DFT results

| compound | symmetry | method | elastic stiffness C11 [GPa] | elastic stiffness C12 [GPa] | elastic stiffness C13 [GPa] | elastic stiffness C33 [GPa] | elastic stiffness C44 [GPa] | elastic stiffness C66 [GPa] |
|---|---|---|---|---|---|---|---|---|
| Y2Ir4CuGa3 | P-4m2 | r²SCAN | 189 | 122 | 155 | 206 | 31.5 | 55.9 |